F2O6P2Si in P-3, +1.5% biaxial strain parallel to (0001) by HSE06+D3 → lattice constant a 4.821 Å, lattice constant c 6.426 Å, density 2.876 g/cm³, mean distance to the nearest neighbour 1.532 Å, shortest distance from Si to its first shell of neighbours 1.761 Å, longest distance from Si to its first shell of neighbours 1.761 Å